Computed values

We ran WC on Cu<sub>2</sub>InBSe<sub>4</sub> (I-4) and found that its unit cell volume is 323.8 Å³ and its number of formula units Z is 2.
When TiNi (P4/nmm) is calculated with PET-OMat-S (machine-learned potential), the unit cell volume (Z = 2) is 54.32 Å³.
We ran PBEsol+SOC on BaPdH<sub>6</sub> (R-3m) and found that its conventional cell volume (hexagonal axes, Z = 3) is 270.9 Å³ and its volume per atom is 11.29 Å³.
We ran r2SCAN+U on CoThBr<sub>6</sub> (R3) and found that its unit cell volume (hexagonal axes, 24 atoms) is 824.2 Å³.
We ran r²SCAN on Hf<sub>2</sub>ZnAl (Pmmm) and found that its volume of the unit cell is 72.66 Å³ and its number of atoms in the cell is 4.
When ordered Zr<sub>1.5</sub>Ti<sub>0.5</sub>VC<sub>3</sub> (P3m1) is calculated with r²SCAN, the cell volume (12 atoms) is 134.0 Å³.
When Rb2LiPuBr5 (Cmc21) is calculated with r2SCAN+rVV10, the unit-cell volume is 1181 Å³, the number of formula units Z is 4 and the volume per atom is 32.81 Å³.
We ran GGA-PBE on ZrMoN<sub>2</sub> (P-3m1) and found that its unit cell volume (Z = 1) is 44.68 Å³ and its volume per atom is 11.17 Å³.
When Pb<sub>3</sub>Tl<sub>2</sub>O<sub>5</sub>F<sub>2</sub> (I4/mmm) is calculated with GGA-PBEsol, the volume of the unit cell is 401.8 Å³ and the number of atoms in the cell is 24.
We ran HSE on La<sub>2</sub>HfZrGe<sub>2</sub> (Immm) and found that its unit-cell volume is 305.4 Å³, its number of formula units Z is 2 and its volume per atom is 25.45 Å³.
When ordered BiSI<sub>0.75</sub>Cl<sub>0.25</sub> (Pm) is calculated with SevenNet-0+D3(BJ) (machine-learned potential), the unit cell volume (12 atoms) is 345.2 Å³.
We ran r²SCAN on barium gallate (P2<sub>1</sub>) and found that its unit cell volume is 442.1 Å³ and its number of formula units Z is 4.
We ran HSE on paraelectric antimony sulfoiodide and found that its unit cell volume (12 atoms) is 395.5 Å³ and its volume per atom is 32.96 Å³.
When PbSbO<sub>2</sub>Br (P2<sub>1</sub>/m) is calculated with DFT-LDA, the cell volume (Z = 2) is 211.5 Å³.
When Sr<sub>4</sub>LaO(BO<sub>3</sub>)<sub>3</sub> (Cm) is calculated with r²SCAN, the volume of the conventional unit cell (Z = 2) is 525.2 Å³ and the volume per atom is 14.59 Å³.
We ran r2SCAN+SOC on Zr<sub>4</sub>TiGa (P4/mmm) and found that its volume of the unit cell (Z = 1) is 125.2 Å³.